First-principles data

| Formula | Space group | Functional | k²_max (thickness-shear mode) [%] | Maximum effective transverse piezoelectric coefficient e_31,f [C/m2] | Energy-harvesting figure of merit FOM_max [GPa] |
|---|---|---|---|---|---|
| AlAs3O9 | Cc, #9 | DFT (r2SCAN) | 0.6 | 0.16 | 0.45 |
| Ba2CoSi2O7 | P-421m, #113 | r²SCAN+U and HSE06 | 0.1 | 0.09 | 0.1 |
| Ti3GeO8 | C222, #21 | DFT (r2SCAN) | 0.9 | 0.60 | 2.0 |
| AgIn4GaSe8 | P-42m, #111 | r²SCAN+rVV10 and r²SCAN | 3.2 | 0.31 | 1.1 |